First-principles data

r²SCAN+rVV10 with HSE06 band edges run on MgHgSn2P4 (I-4), vacancy on the P sublattice (V_P) (remark: further charges may be stable) finished: number of unpaired electrons per defect of charge +1 = 0.00, number of unpaired electrons per defect of charge 0 = 1, number of unpaired electrons per defect of charge -1 = 0.00